crystal & symmetry & case & theory & high-frequency dielectric constant used as input to AMSET \\
\hline
HgTe3 & C2 & temperature: 300, bands: hse06, carriers: electrons, doping: 19 & perturbation theory (r²SCAN) & 26.5 \\
In$_{2}$S$_{3}$ & R$\bar{3}$c & - & perturbation theory (r²SCAN) & 7.9 \\
ZnAs & Pbca & temperature: 900, bands: hse06, carriers: holes, doping: 19 & perturbation theory (r²SCAN) & 16.4 \\
Sr2CaP2 & Cmc21 & - & perturbation theory (r²SCAN) & 6.4 \\
Tl$_{2}$HfTe$_{3}$ & P2$_{1}$/m & - & perturbation theory (r²SCAN) & 13.0 \\
CuAu$_{2}$TaTe$_{4}$ & P$\bar{4}$2m & temperature: 600, bands: hse06, carriers: holes, doping: 19 & perturbation theory (r²SCAN) & 9.0 \\
Ag$_{2}$SnSe$_{2}$S & Cmc2$_{1}$ & - & perturbation theory (r²SCAN) & 9.4 \\
MgZnTeSe & Pca2$_{1}$ & temperature: 900, bands: hse06, carriers: electrons, doping: 19 & perturbation theory (r²SCAN) & 5.8 \\